| Compound | Space group | Case | Method | Remark | Result |
|---|---|---|---|---|---|
| VSe₂ (vanadium diselenide) | F4̄3m | - | r²SCAN+rVV10 | - | cell volume per atom 20.5 A^3/atom |
| magnesium chromium tantalum nitride Mg₃CrTa₃N₈ | R3̄m | - | r2SCAN meta-GGA | - | formation energy from the elements -1.17 eV atom⁻¹ |
| Nb₃Rb₅OF₁₈ | I4cm | - | r2SCAN meta-GGA | - | formation energy from the elements -3.37 eV atom⁻¹ |
| Ni₄Co₄AsP₃ | I4mm | - | HSE06 hybrid DFT | - | cell volume per atom 11.1 A^3/atom |
| film of cubic Cu₃TaSe₄(110) on tetragonal CuInS₂(110) | - | - | r²SCAN+rVV10 | - | ideal work of separation 0.710 J m⁻²; shortest film–substrate distance 2.18 Å |
| Y-Pd-Sn compound YPdSn₃ | I4mm | - | r2SCAN meta-GGA | - | imaginary dielectric function ε2 (interband only) at 0.5 eV 58; imaginary dielectric function ε2 (interband only) at 0.75 eV 45; imaginary dielectric function ε2 (interband only) at 1 eV 40; imaginary dielectric function ε2 (interband only) at 1.25 eV 38; imaginary dielectric function ε2 (interband only) at 1.5 eV 36; imaginary dielectric function ε2 (interband only) at 2 eV 32 |
| Ba-Pd-Au compound BaPdAu₂ | R3̄m | - | r2SCAN meta-GGA | - | imaginary dielectric function ε2 (interband only) at 0.5 eV 14; imaginary dielectric function ε2 (interband only) at 0.75 eV 8.0; imaginary dielectric function ε2 (interband only) at 1 eV 6.6; imaginary dielectric function ε2 (interband only) at 1.25 eV 8.7; imaginary dielectric function ε2 (interband only) at 1.5 eV 9.4; imaginary dielectric function ε2 (interband only) at 2 eV 10 |
| lanthanum magnesium silicide LaMgSi | P4/nmm | - | r2SCAN meta-GGA | - | shear modulus G 44.2 GPa; E 107 GPa; Poisson's ratio (μ) 0.21; ρ 4.34 g cm⁻³; hydrostatic bulk modulus 62.1 GPa; AU 0.12 |
| amorphous Al66Na34 oxide | - | - | r²SCAN+rVV10 | a learned potential made the glass | mass density 2.674 g cm⁻³; E 88.643 GPa; mean cation coordination number 4.475; average distance between bonded atoms 2.022 Å; per-atom formation energy -2.932 eV atom⁻¹ |
| yttrium gallium germanide Y₃Ga₄Ge₂ | P6̄2m | - | r2SCAN meta-GGA | - | real part of the dielectric function at 633 nm -5.2; ε″(633 nm) 26 |
| Ru-Co-Al compound Ru₇CoAl₈ | Cmmm | neutral Co_Ru defect (site 1 of 4), 32-atom cell | AM05 | - | density of states N(E) averaged over approximately EF ± 0.4 eV 0.759 states/eV per atom |
| copper iron fluoride Cu₂FeF₆ | P2₁ | - | r²SCAN+U | - | total magnetic moment per atom 0.00 μB per atom |